Q: What unit cell volume has been measured for HoInO3 (hexagonal YMnO3 type, P63cm, Z = 6)?
A: 417.6 Å³, or 13.92 Å³ per atom.